Q: What does AM05 give for cubic Mg2GeO4 [Fd-3m, no. 227] (+2.25% biaxial strain parallel to (001), zero out-of-plane strain)?
A: The electron effective mass is 0.30 m_e.

Q: What does DFT-r2SCAN give for cubic NbH2 [Fm-3m, no. 225] (with the lattice vectors of VH2)?
A: The density of states within about 0.2 eV of the Fermi level is 0.230 states/eV per atom, the mean Fermi velocity is 7.219 10⁵ m/s, the Drude plasma energy (mean over directions) is 7.444 eV and the resistivity times mean free path, ρλ (mean over directions) is 6.855 10⁻¹⁶ Ω m².

Q: What does r²SCAN+rVV10 give for rhombohedral BaSrNH [R3m, no. 160]?
A: The formation energy is -0.7 eV/atom.

Q: What does DFT-r2SCAN give for orthorhombic ZnBe2O3 [Imm2, no. 44]?
A: The volume is 8 Å³/atom.

Task: estimate the DFT-r2SCAN result for CsAgAlF6 [C2/c].
Answer: largest atomic moment 0.52 μB and magnetisation 0.00 T

Q: What does DFT-r2SCAN give for Mn3Sn2 [Pnma]?
A: The volume is 18 Å³/atom.

Q: What does DFT-r2SCAN give for shandite-type Pd3Tl2S2?
A: The magnetic moment is 0.0 μB/atom.

Q: What does DFT-r2SCAN give for B2 ErAu (remark: 4f moments left out)?
A: The magnetic moment is 0.0 μB/atom.